* AgHfO(PO4) [C2/c, #15], at a temperature of 300 K: DFT-r2SCAN frequency below which heat is carried in 100 nm grains (50%) 124 cm-1, frequency below which heat is carried in 100 nm grains (90%) 628 cm-1
* Ti6Fe5Ir [Immm, #71]: DFT-r2SCAN computed band gap with spin-orbit coupling 0.00 eV
* La2TaN2S2 [I4/mmm, #139]: DFT-r2SCAN density 7.22 g/cm³, energy above competing phases 38 meV/atom, cohesive energy 6.48 eV/atom, states at Fermi level 0.39 per eV per atom
* AmMoN3 [C2/c, #15]: DFT-r2SCAN magnetisation 0.92 T, spin polarisation at Fermi level 100 %
* SrNi3(CO3)4 [R32, #155], at a temperature of 300 K: r2SCAN+U cubic forces at classical thermal displacements percent of harmonic 13, four phonon percent of heat carrying phonons scattering 38, tunnelling percent of conductivity 18
* NiFeCl6 [C2/m, #12]: r2SCAN+U+rVV10 energy of formation -0.78 eV per atom
* Zr2Zn2Al [P4/mbm, #127]: DFT-r2SCAN interband ε2 (0.5 eV) 41, interband ε2 (0.75 eV) 23, interband ε2 (1 eV) 30, interband ε2 (1.25 eV) 31, interband ε2 (1.5 eV) 32, interband ε2 (2 eV) 23
* BaTi2O5 [Pnma, #62], missing Ba atom (v_Ba), growth conditions most conducive to defect formation: r2SCAN with HSE06 band edges formation energy with Fermi level in mid gap 2.30 eV
* Yb2MnS4 [Fd-3m, #227], (110)-oriented surface, top layer YbS2, then YbMnS2: DFT-r2SCAN work function 4.82 eV
* Cs2UO2(P2O7) [Pmmn, #59], C on the O site (C_O), site multiplicity 2, Wyckoff letter b, coordinates 0.25, 0.75, 0.09: r2SCAN with HSE06 band edges (remark: further charges may be stable) zero phonon line (electron capture at charge +1) 2.40 eV
* Rb2TcI6 [Fm-3m]: r2SCAN with spin–orbit coupling magnetic anisotropy constant -0.11 MJ/m³, magnetic anisotropy energy -0.25 meV per magnetic atom
* CuNbS2 [P63/mmc]: DFT-r2SCAN quadrupole coupling size (Nb) 37.9 MHz, highest NQR line (Nb) 6.32 MHz, field gradient Vzz (S) 2.23 ×10²¹ V/m², field gradient's asymmetry (S) 0.00, quadrupole coupling size (S) 3.75 MHz, highest NQR line (S) 1.87 MHz
* ZnSnAs2(110)/BeTe(110) interface: r2SCAN+rVV10 with HSE06 band edges (remark: not checked against measurements) valence offset (film less substrate) 0.41 eV, conduction offset (film less substrate) -1.33 eV
* EuMn2P2 [P-3m1]: DFT-r2SCAN absorption of a small sphere in water (400 to 700 nm) 11 μm²/μm³, absorption of a small sphere in water (700 to 1350 nm) 4.6 μm²/μm³
* Fm-3m BaF2(110) on P213 FeSi(110): r2SCAN+rVV10 work of separation 0.74 J/m², shortest distance across 1.77 Å, interface dipole -2.69 eV
* B-Nb2O5, O self-interstitial (O_i): DFT-HSE06 zero phonon line (electron capture at charge +1) 2.21 eV, relaxation energy (electron capture at charge +1) 1.42 eV
* film of a-Al0.5Si0.5O1.27N0.32 on 4H-SiC: r2SCAN with hybrid band edges (remark: a learned potential made the glass) hole barrier 2.06 eV
* Mg3Sn4GeO8 [Pm], at 4.5 GPa: rev-vdW-DF2 volume 14.9 Å³ per atom
* wurtzite-stannite Cu2MnGeS4: DFT-r2SCAN mean electron mass 0.76 electron masses
* CuIn5 [I4/mcm]: DFT-r2SCAN reflectance (450 nm) 86 %, reflectance (550 nm) 86 %, reflectance (633 nm) 86 %, reflectance (650 nm) 86 %
* Mo0.25W0.75Te2 on MoSeS: r2SCAN+rVV10 with HSE06 band edges electron barrier from the lower sheet into the upper 0.656 eV
* Nb3TeBr4Cl3 [P3m1]: r2SCAN+rVV10 exfoliation energy 13.3 meV/Å², exfoliation energy 53 meV/atom, layer step in vacuum level 0.20 eV, layer thickness between outermost nuclei 3.69 Å
* ordered In0.5Al0.5Te [Cm, #8], +1.5% [100] uniaxial strain: DFT-r2SCAN volume 33.0 Å³ per atom
* Gd2GeCl2 [P-3m1], at 600 K: r2SCAN+rVV10 median speed (heat carriers along the worst direction) 0.72 km/s, median lifetime (heat carriers along the worst direction) 19 ps
* ScTi2Co2 [I4/mmm, #139]: DFT-r2SCAN mean Bader basin volume (Sc) 12.2 Å³, mean Bader basin volume (Ti) 11.6 Å³, mean Bader basin volume (Co) 21.8 Å³
* Cu2InAlSe2S2 [C2, #5]: r2SCAN with spin–orbit coupling (remark: The undoped crystal's own electrons and holes change the coefficient by 10 μV/K or more up to 10¹⁸ per cm³ at 900 K, and the second set's often at heavier doping and lower temperature too. Those values hang on the gap, and on giving electrons and holes the same relaxation time. r2SCAN usually makes a gap too narrow. HSE06 gives these bands a gap of 1.71 eV) undoped Seebeck coefficient with scattering by density of states (600 K) -730 μV/K, undoped Seebeck coefficient with scattering by density of states (900 K) -463 μV/K
* CsSn2(AsO4)3 [R-3c, #167]: DFT-r2SCAN volume 15.5 Å³ per atom
* NaBiMgBr6 [P-31c, #163]: r2SCAN+rVV10 energy above hull 12 meV/atom, cohesive energy 2.92 eV/atom, density 4.47 g/cm³, formation energy with spin-orbit coupling -1.280 eV/atom
* MgSe [P42/mnm, #136], 1.5 GPa: DFT-r2SCAN (remark: without LO-TO splitting) top optical phonon 327 cm⁻¹
* Li2BaGeTe3S [Cm, #8]: r2SCAN+rVV10 shifted to the HSE06 gap refractive index at long wavelengths 2.51, electronic permittivity 6.32, refractive index at 589 nm 2.79, birefringence at long wavelengths 0.135, birefringence at 589 nm 0.243, onset of direct absorption at 1 per μm 2.24 eV
* triclinic CuWO4 [P-1]: DFT-PBE elastic constant C33 153 GPa, elastic constant C44 65.0 GPa, elastic constant C66 61.9 GPa
* PdNb3S6 [P6322, #182]: DFT-r2SCAN nearest neighbours (Nb–S) 2.46 Å, nearest neighbours (Pd–S) 2.50 Å